First-principles data

1. TiIr3 on AlN(000-1): r2SCAN with HSE06 band edges (remark: this method failed its lab check) electron barrier 2.77 eV, hole barrier 2.84 eV
2. Y2Pd3AuGe4 in P-4m2: r²SCAN electrons per atom (filled shells, Ge 4s) 1.4, band centre from the Fermi level (filled shells, Ge 4s) -9.11 eV, electrons per atom (filled shells, Ge 4p) 2.9, band centre from the Fermi level (filled shells, Ge 4p) -3.55 eV